Simulation summary

We ran HSE06 on Ta₆CuP₂ (P6̄2m) and found that its volume of the unit cell is 141.8 Å³ and its number of formula units Z is 1. When YNi₃ (R3m) is calculated with r2SCAN, the volume of the unit cell (hexagonal axes) is 508.3 Å³, the number of atoms in the cell is 36 and the volume per atom is 14.12 Å³. When In₅GaAs₂Sb₄ (C2) is calculated with PBEsol, the volume of the unit cell is 751.3 Å³ and the number of atoms in the cell is 24. When alpha-PbO2-type GeO₂ is calculated with LAK, the volume of the unit cell (12 atoms) is 111.3 Å³ and the volume per atom is 9.274 Å³.